{"formula": "monolayer ZrNBr stacked on monolayer CdPSe3", "xc": "HSE06 with r2SCAN's spin-orbit shift", "calculated lower sheet's gap [eV]": 2.37, "calculated upper sheet's gap [eV]": 2.58}
{"formula": "monolayer GaSe stacked on monolayer HfSeS", "xc": "HSE06 with r2SCAN's spin-orbit shift", "calculated lower sheet's gap [eV]": 1.411, "calculated upper sheet's gap [eV]": 2.983}
{"formula": "monolayer SnS2 stacked on monolayer CdI2", "xc": "HSE06 with r2SCAN's spin-orbit shift", "calculated lower sheet's gap [eV]": 3.116, "calculated upper sheet's gap [eV]": 2.457}
{"formula": "monolayer PtTeS stacked on monolayer MoS2", "xc": "HSE06 with r2SCAN's spin-orbit shift", "calculated lower sheet's gap [eV]": 2.07, "calculated upper sheet's gap [eV]": 1.23}
{"formula": "monolayer GaS stacked on monolayer PtSe2", "xc": "HSE06 with r2SCAN's spin-orbit shift", "calculated lower sheet's gap [eV]": 1.741, "calculated upper sheet's gap [eV]": 3.297}
{"formula": "monolayer BiOCl stacked on monolayer PdS2", "xc": "HSE06 with r2SCAN's spin-orbit shift", "calculated lower sheet's gap [eV]": 2.21, "calculated upper sheet's gap [eV]": 3.51}
{"formula": "monolayer PtS2 stacked on monolayer ZrS2", "xc": "HSE06 with r2SCAN's spin-orbit shift", "calculated lower sheet's gap [eV]": 1.981, "calculated upper sheet's gap [eV]": 2.621}
{"formula": "Mo0.75W0.25Se2 on WSe2", "xc": "HSE06 with r2SCAN's spin-orbit shift", "calculated lower sheet's gap [eV]": 1.72, "calculated upper sheet's gap [eV]": 1.78}
{"formula": "monolayer PtTeSe stacked on monolayer SnSe2", "xc": "HSE06 with r2SCAN's spin-orbit shift", "calculated lower sheet's gap [eV]": 1.45, "calculated upper sheet's gap [eV]": 1.13}
{"formula": "monolayer WTeS stacked on monolayer ZrS2", "xc": "HSE06 with r2SCAN's spin-orbit shift", "calculated lower sheet's gap [eV]": 1.981, "calculated upper sheet's gap [eV]": 1.649}
{"formula": "monolayer GaSe stacked on monolayer GeH", "xc": "HSE06 with r2SCAN's spin-orbit shift", "calculated lower sheet's gap [eV]": 1.952, "calculated upper sheet's gap [eV]": 2.983}
{"formula": "monolayer ZrS2 stacked on monolayer WSeTe", "xc": "HSE06 with r2SCAN's spin-orbit shift", "remark": "unreliable, as it has next to no gap", "calculated lower sheet's gap [eV]": 1.493, "calculated upper sheet's gap [eV]": 1.981}